Simulation summary

Formula & Symmetry & Method & Result \\
\hline
ScRh2IrB & P4/mmm & DFT-r2SCAN & mean interband ε2 from 800 to 2500 nm 17 \\
Fe2Co2Al & R-3m & DFT-r2SCAN & shear modulus 106 GPa; Young's modulus 266 GPa; Poisson ratio 0.25; density 7.34 g/cm³; hydrostatic bulk modulus 175 GPa; universal anisotropy index 0.94 \\